r²SCAN run on LaCuSTe (P21/c) finished: volume of the unit cell (16 atoms) = 380.0 Å³
r2SCAN+rVV10 run on CsMnCmSe3 (Cmcm) finished: conventional cell volume (24 atoms) = 745.4 Å³
GGA-PBEsol run on CdFeC2O6 (R-3) finished: volume of the conventional unit cell (hexagonal axes, Z = 3) = 311.2 Å³
GGA-PBEsol run on intermetallic TiCoNiZn (F-43m) finished: unit cell volume = 190.8 Å³, number of formula units Z = 4, volume per atom = 11.92 Å³